Simulation summary

| compound | symmetry | case | method | result | measured |
|---|---|---|---|---|---|
| monoclinic CuAuSe2 | C2/m | - | r²SCAN+rVV10 | computed band gap 0.0 eV | - |
| tetragonal cadmium(II) sulfide (CdS) | P42/mnm | [110] axis strained uniaxially by -3.6% | evGW@r²SCAN | computed smallest direct gap 2.522 eV | unstrained CdS (P63mc): band gap = 2.42 eV (bulk) |